Simulation summary

| Formula | Space group | System | Method | Electronic heat capacity coefficient γ [mJ/(mol K²)] |
|---|---|---|---|---|
| hexagonal Zr2NiSbP | P63/mmc | +3.6% equibiaxial strain in (0001), other strain components zero | PBEsol+DMFT | 6.190 |